Calculated properties

| crystal | symmetry | functional | result |
|---|---|---|---|
| La6Sn2NF | Fm-3m | r2SCAN+rVV10 | dNN(La–N) 2.48 Å; dNN(La–F) 2.60 Å; dNN(La–Sn) 3.59 Å |
| NpCl4 | I41/amd | r2SCAN+U | dNN(Np–Cl) 2.65 Å |
| In2NY6 | Fm-3m | r2SCAN | dNN(Y–N) 2.37 Å; dNN(Y–In) 3.44 Å |
| cubic PbHfO3 | Pm-3m | r2SCAN | dNN(Hf–O) 2.07 Å; dNN(Pb–O) 2.92 Å |
| Pt2RhSb | Cmmm | r2SCAN | nearest-neighbour Pt–Pt distance 2.70 Å; dNN(Rh–Sb) 2.70 Å |
| Sc2RuPdC | P4/mmm | r2SCAN | dNN(Ru–C) 1.91 Å; dNN(Sc–C) 2.26 Å; dNN(Sc–Pd) 2.96 Å |
| Mg3Rh3Zn2B | P-62m | r2SCAN | dNN(Rh–B) 2.23 Å; dNN(Mg–B) 2.61 Å; dNN(Mg–Zn) 2.63 Å |
| ordered TaTe1.5Se0.5 | P-6m2 | r2SCAN+rVV10 | dNN(Ta–Se) 2.64 Å; dNN(Ta–Te) 2.79 Å |
| CrLi4O6Os | C2 | r2SCAN+U | dNN(Os–O) 1.97 Å; dNN(Cr–O) 1.99 Å; dNN(Li–O) 2.05 Å |
| Br6Fr2LaLi | Fm-3m | r2SCAN+rVV10 | dNN(Li–Br) 2.71 Å; dNN(La–Br) 2.91 Å; dNN(Fr–Br) 3.98 Å |
| CeF6Fr3 | C2/m | r2SCAN+U | dNN(Ce–F) 2.31 Å; dNN(Fr–F) 2.98 Å |
| BaRuZn2Ga | P4/mmm | r2SCAN | dNN(Ru–Ga) 2.39 Å; dNN(Ru–Zn) 2.45 Å; dNN(Ba–Zn) 3.42 Å |
| F2Li5O8P2V | P21/c | r2SCAN+U | dNN(P–O) 1.52 Å; dNN(Li–F) 1.87 Å; dNN(Li–O) 1.94 Å; dNN(V–O) 1.95 Å |
| Rh5Sc6Zn | Immm | r2SCAN | dNN(Sc–Rh) 2.77 Å; dNN(Sc–Zn) 2.81 Å |
| LiNa2PS4 | I-42m | r2SCAN | dNN(P–S) 2.06 Å; dNN(Li–S) 2.54 Å; dNN(Na–S) 2.92 Å |
| AlCoGa2Ir2Zr3 | Amm2 | r2SCAN | dNN(Co–Al) 2.49 Å; dNN(Co–Ga) 2.51 Å; dNN(Ir–Al) 2.69 Å; dNN(Zr–Ir) 2.76 Å |
| Al5FeY | P4/mmm | r2SCAN | dNN(Fe–Al) 2.48 Å; dNN(Y–Al) 2.99 Å |
| Cl8Hg3Rb2 | C2/m | r2SCAN+rVV10 | dNN(Hg–Cl) 2.34 Å; dNN(Rb–Cl) 3.26 Å |
| Ge8La3Pd3 | C2/m | r2SCAN | dNN(Pd–Ge) 2.46 Å; dNN(La–Ge) 3.09 Å |
| CoNi4Ir | P-1 | r2SCAN | dNN(Co–Ni) 2.48 Å; nearest-neighbour Ni–Ni distance 2.48 Å; dNN(Ni–Ir) 2.51 Å |
| AuSc4Zn3 | P4/mmm | r2SCAN | dNN(Sc–Zn) 2.88 Å; dNN(Sc–Au) 2.90 Å |
| FeGe2IrMg2 | Ibam | r2SCAN | dNN(Fe–Ge) 2.47 Å; dNN(Ir–Ge) 2.55 Å; dNN(Mg–Ge) 2.74 Å |
| C28H28Cl6Fe2N4O2S2 | P-1 | r2SCAN+rVV10 | dNN(N–H) 1.02 Å; dNN(H–C) 1.08 Å; dNN(C–O) 1.23 Å; dNN(N–C) 1.33 Å; nearest-neighbour C–C distance 1.42 Å; dNN(C–S) 1.68 Å |
| Ce2LaRb3Se6 | C2/m | r2SCAN+rVV10 | dNN(Ce–Se) 3.00 Å; dNN(La–Se) 3.03 Å; dNN(Rb–Se) 3.44 Å |
| MoNb6Ni | I4/mmm | r2SCAN | dNN(Nb–Mo) 2.76 Å; dNN(Nb–Ni) 2.76 Å; nearest-neighbour Nb–Nb distance 2.82 Å |
| C13H20BrNO4 | P-1 | r2SCAN+rVV10 | dNN(H–O) 0.98 Å; dNN(C–H) 1.08 Å; dNN(C–O) 1.21 Å; dNN(C–N) 1.39 Å; dNN(C–Br) 1.98 Å |
| Cd2Cl9CuRb3 | C2/m | r2SCAN+U+rVV10 | dNN(Cu–Cl) 2.32 Å; dNN(Cd–Cl) 2.50 Å; dNN(Rb–Cl) 3.27 Å |
| AuBiGe | C2 | r2SCAN+rVV10 | nearest-neighbour Ge–Ge distance 2.48 Å; dNN(Au–Ge) 2.49 Å; dNN(Ge–Bi) 2.76 Å |
| Fr2Hg3I8 | Cm | r2SCAN+rVV10 | dNN(Hg–I) 2.72 Å; dNN(Fr–I) 3.93 Å |
| CsCeTeSe | P-3m1 | r2SCAN+rVV10 | dNN(Ce–Se) 3.03 Å; dNN(Ce–Te) 3.19 Å; dNN(Cs–Se) 3.64 Å |
| Ge6Y5 | Cmmm | r2SCAN | nearest-neighbour Ge–Ge distance 2.43 Å; dNN(Y–Ge) 2.89 Å |
| Te4Ti2V | C2/m | r2SCAN+rVV10 | dNN(Ti–Te) 2.72 Å; dNN(V–Te) 2.76 Å |